Formula, Space group, Case, Functional, Remark, Result
PbFCl, -, 2D sheet, HSE03, -, electron affinity 3.58 eV
15R-ZnS, R3m, "(10-14) surface, ending in Zn over S and, on the other side, ending in Zn over Zn and S", DFT (r2SCAN), -, mean surface energy 0.72 J/m²; empty surface states below conduction bottom 0.72 eV; mean tensile surface stress averaged over directions 0.4 N/m
Fe₁₁CuAl₂₂, P4mm, -, DFT (r2SCAN), -, largest atomic moment 1.41 μB; magnetisation 0.00 T; size of the spin polarisation at Fermi level 0.00 %; lead of parallel spins over the best other order -25 meV per magnetic atom
Y2CoGa3, Cm, -, DFT (r2SCAN), -, log moment slope with log volume 1.09; hydrostatic bulk modulus 78.4 GPa
TaNbSi₂As₂, P4mm, -, DFT (r2SCAN), -, quadrupole coupling size (Nb) 38.3 MHz; highest NQR line (Nb) 6.38 MHz; field gradient Vzz (Si) -4.33 ×10²¹ V/m²; field gradient's asymmetry (Si) 0.08
alpha-quartz SiO₂, P3₂21, complex of Al incorporated on the Si sublattice and K at an interstitial site, hybrid DFT (HSE06), -, binding energy (positive if they attract) (Fermi level at the valence band's top) 0.33 eV; binding energy (positive if they attract) (Fermi level at mid-gap) 1.27 eV; binding energy (positive if they attract) (between neutral defects) 7.42 eV
Nb₄ZnSiC₂, P-6m2, -, DFT (PBEsol), -, lowest optical phonon at the zone centre (negative if imaginary) 88.03 cm⁻¹; resistivity from phonons at 300 K (in the basal plane) 60.62 μΩ cm; resistivity from phonons at 300 K (along c) 99.53 μΩ cm; electron-phonon coupling constant λ 0.536; electrons' mean free path at 300 K 3.564 nm
Mg4Ni5Sn6, R3m, -, DFT (r2SCAN), -, absorption of a small sphere in water (400 to 700 nm) 21 μm²/μm³; absorption of a small sphere in water (700 to 1350 nm) 7.0 μm²/μm³
Cu₄PtO₅, P2/m, -, r2SCAN+U, -, states at Fermi level with spin-orbit coupling 0.31 per eV per atom
Ac₆IrO₁₂, R-3, -, DFT (r2SCAN), the magnetic order is undecided, net moment 0.16 μB/atom
C₁₀H₁₁CrNO₂, P2₁/m, -, r2SCAN+rVV10, -, elastic constant (C44) 5.0 GPa; elastic constant (C55) 6.4 GPa; elastic constant (C66) 3.5 GPa; elastic constant (C15) 0.4 GPa; elastic constant (C25) 0.5 GPa; elastic constant (C35) 0.5 GPa
Zn₀.₄₇Si₀.₂₁Sn₀.₁₇W₀.₁₅O₁.₆₈ glass, -, -, r2SCAN+rVV10, a learned potential made the glass, electronic dielectric constant 3.56; static dielectric constant 11.0